crystal; space group; functional; result
monoclinic Sr2Al2GeO7; P2_1; r²SCAN; second-order elastic constant C46 -0.2 GPa
HfWMn4; F-43m; r²SCAN; "second-order elastic constant C11 227 GPa; second-order elastic constant C12 58.7 GPa; second-order elastic constant C44 93.8 GPa"
Zr2Ni6Si; C2/m; r²SCAN; second-order elastic constant C46 17.5 GPa
triclinic BaCuP2O7; P-1; r²SCAN; "second-order elastic constant C24 -4.0 GPa; second-order elastic constant C25 7.0 GPa; second-order elastic constant C26 2.0 GPa; second-order elastic constant C34 4.6 GPa; second-order elastic constant C35 -2.0 GPa; second-order elastic constant C36 -3.4 GPa"
Ta2FeSi2; C2/m; r²SCAN; "second-order elastic constant C44 151 GPa; second-order elastic constant C55 133 GPa; second-order elastic constant C66 147 GPa; second-order elastic constant C15 7.0 GPa; second-order elastic constant C25 1.7 GPa; second-order elastic constant C35 17.5 GPa"
cubic calcium rhodium oxide (CaRh2O4); Fd-3m; r²SCAN; "second-order elastic constant C11 187 GPa; second-order elastic constant C12 169 GPa; second-order elastic constant C44 62.9 GPa"
monoclinic C12H6Br4; C2/c; r2SCAN+rVV10; "second-order elastic constant C44 1.3 GPa; second-order elastic constant C55 9.5 GPa; second-order elastic constant C66 1.9 GPa; second-order elastic constant C15 1.1 GPa; second-order elastic constant C25 2.6 GPa; second-order elastic constant C35 -6.0 GPa"
Ba3Si2P4; C2/c; r2SCAN+rVV10; "second-order elastic constant C44 23.7 GPa; second-order elastic constant C55 22.0 GPa; second-order elastic constant C66 22.1 GPa; second-order elastic constant C15 -7.1 GPa; second-order elastic constant C25 5.4 GPa; second-order elastic constant C35 -12.6 GPa"
trigonal lanthanum magnesium platinum germanide (LaMgPt2Ge2); P-3m1; r²SCAN; "second-order elastic constant C11 214 GPa; second-order elastic constant C12 114 GPa; second-order elastic constant C13 68.7 GPa; second-order elastic constant C33 148 GPa; second-order elastic constant C44 36.4 GPa; second-order elastic constant C14 12.6 GPa"
monoclinic strontium copper silicide (Sr3Cu4Si2); C2/m; r²SCAN; second-order elastic constant C46 10.0 GPa
monoclinic Sr-Pd-Sn compound Sr2Pd2Sn; C2/c; r²SCAN; "second-order elastic constant C11 84.5 GPa; second-order elastic constant C12 34.8 GPa; second-order elastic constant C13 49.2 GPa; second-order elastic constant C22 83.7 GPa; second-order elastic constant C23 43.0 GPa; second-order elastic constant C33 86.2 GPa"
monoclinic BaAgAuGeSe4; C2; r2SCAN+rVV10 and r2SCAN; "second-order elastic constant C44 11.5 GPa; second-order elastic constant C55 13.7 GPa; second-order elastic constant C66 11.2 GPa; second-order elastic constant C15 -15.2 GPa; second-order elastic constant C25 -0.4 GPa; second-order elastic constant C35 -11.0 GPa"
orthorhombic Sr-Ni-Rh compound Sr2NiRh2; Cmce; r²SCAN; "second-order elastic constant C11 125 GPa; second-order elastic constant C12 51.9 GPa; second-order elastic constant C13 69.3 GPa; second-order elastic constant C22 87.6 GPa; second-order elastic constant C23 40.5 GPa; second-order elastic constant C33 103 GPa"
cubic strontium hafnium oxide; Pm-3m; r²SCAN; "second-order elastic constant C11 368 GPa; second-order elastic constant C12 78.2 GPa; second-order elastic constant C44 87.1 GPa"
Ba2In2Si3O10S; Pca21; r²SCAN; "second-order elastic constant C44 44.0 GPa; second-order elastic constant C55 54.1 GPa; second-order elastic constant C66 43.0 GPa"
orthorhombic Zr-Zn-In-Ga compound ZrZnInGa; Pmmm; r²SCAN; "second-order elastic constant C44 64.3 GPa; second-order elastic constant C55 61.9 GPa; second-order elastic constant C66 57.4 GPa"
monoclinic AgGeSiP3; Cm; r²SCAN; "second-order elastic constant C44 46.1 GPa; second-order elastic constant C55 50.0 GPa; second-order elastic constant C66 26.8 GPa; second-order elastic constant C15 1.1 GPa; second-order elastic constant C25 -10.6 GPa; second-order elastic constant C35 15.0 GPa"
Cr(C3H6O)2(SCN)2; P-1; r2SCAN+rVV10; "second-order elastic constant C24 -3.7 GPa; second-order elastic constant C25 -0.5 GPa; second-order elastic constant C26 0.2 GPa; second-order elastic constant C34 -3.5 GPa; second-order elastic constant C35 1.6 GPa; second-order elastic constant C36 -0.3 GPa"
monoclinic lanthanum scandium chromium sulfide (La2ScCrS6); P2_1/c; r²SCAN; "second-order elastic constant C11 108 GPa; second-order elastic constant C12 69.7 GPa; second-order elastic constant C13 51.9 GPa; second-order elastic constant C22 139 GPa; second-order elastic constant C23 55.2 GPa; second-order elastic constant C33 154 GPa"
monoclinic Mg-Pd-Zn compound Mg8PdZn2; C2/m; r²SCAN; "second-order elastic constant C11 86.7 GPa; second-order elastic constant C12 20.1 GPa; second-order elastic constant C13 28.7 GPa; second-order elastic constant C22 102 GPa; second-order elastic constant C23 36.1 GPa; second-order elastic constant C33 99.4 GPa"
orthorhombic H2SeO3; P2_12_12_1; r2SCAN+rVV10; "second-order elastic constant C44 14.5 GPa; second-order elastic constant C55 10.5 GPa; second-order elastic constant C66 12.5 GPa"
Ba7Fe7F34; C2/m; r2SCAN+U; "second-order elastic constant C11 98.8 GPa; second-order elastic constant C12 46.1 GPa; second-order elastic constant C13 38.1 GPa; second-order elastic constant C22 87.0 GPa; second-order elastic constant C23 37.2 GPa; second-order elastic constant C33 88.2 GPa"
tetragonal Ni-Rh-Cu compound NiRhCu2; P4mm; r²SCAN; "second-order elastic constant C11 293 GPa; second-order elastic constant C12 123 GPa; second-order elastic constant C13 175 GPa; second-order elastic constant C33 218 GPa; second-order elastic constant C44 124 GPa; second-order elastic constant C66 73.8 GPa"
Ba6Sb3P; P21/c; r2SCAN+rVV10; second-order elastic constant C46 -0.6 GPa